Simulation summary

r2SCAN+U fit to orders, Monte Carlo predicts that Ni<sub>5</sub>HfO<sub>4</sub>(BO<sub>3</sub>)<sub>2</sub> in Pnma, #62 (transition: Néel) has a Néel temperature from energy mapping of 51 K.